Task: estimate the DFT (r2SCAN) result for 2H-tantalum disulfide.
Answer: width of the clear window above the lowest plasmon 0.74 eV, width of the hyperbolic range of photon energy 0.66 eV, chroma C* 9, lightness L* 55, redness a* 3 and yellowness b* -8

Q: What does DFT (r2SCAN) give for trigonal Cu4ZnS5 [P3m1]?
A: The width of the clear window above the lowest plasmon is 0.34 eV, the width of the hyperbolic range of photon energy is 0.11 eV, the chroma C* is 11, the lightness L* is 47, the redness a* is -7 and the yellowness b* is -9.